DFT results

compound; symmetry; method; result
kappa-alumina; -; r2SCAN; "unit cell volume 359.2 Å³; number of atoms in the cell 40"
rhombohedral RuNi; #166; CHGNet 0.3.0 (machine-learned potential); unit-cell volume (hexagonal axes, 6 atoms) 75.49 Å³
Zr3TiO8; Pm-3m; PBEsol; "volume of the unit cell 124.5 Å³; number of formula units Z 1"
monoclinic MgZnHg4Se4Te2; #8; r2SCAN; "conventional cell volume 711.4 Å³; number of atoms in the cell 24; volume per atom 29.64 Å³"
triclinic La2NiCoO6; #2; r2SCAN+U; "volume of the unit cell 117.0 Å³; number of formula units Z 1"
SrCaMgH6; P3m1; PET-MAD-S 1.6 (machine-learned potential); unit cell volume (Z = 1) 101.3 Å³
WSi2; Fm-3m; PBE; "cell volume V 204.9 Å³; number of formula units Z 4"
hexagonal AgNi2Cu3; #191; EAM (force field); conventional cell volume (6 atoms) 83.94 Å³
triclinic K4Ba8SbAs3O4; #1; r2SCAN+rVV10; "unit-cell volume (Z = 1) 588.2 Å³; volume per atom 29.41 Å³"
hexagonal HfPtSi; #186; optB88-vdW; "cell volume 102.7 Å³; number of atoms in the cell 6; volume per atom 17.12 Å³"
ZrGeO4; I41/a; r2SCAN; "cell volume V 252.1 Å³; number of atoms in the cell 24"
rhombohedral Na2LaO6I; #148; PBEsol; "volume of the unit cell (hexagonal axes) 414.9 Å³; number of atoms in the cell 30"